{"compound": "Li5Ni2CoMn2O10", "space_group": "P1", "method": "r2SCAN+U", "volume of the unit cell (Z = 1) [Å³]": 169.6}
{"compound": "GeOF2", "space_group": "C2/c, no. 15", "method": "r2SCAN+D4", "volume of the unit cell [Å³]": 169.0, "number of formula units Z": 4}